When Os2HfSn (Fm-3m) is calculated with r2SCAN+rVV10, the net moment is 0.00 μB/formula unit.

When Li2MgGa (Fm-3m) is calculated with PBE, the net moment is 0.00 μB/formula unit.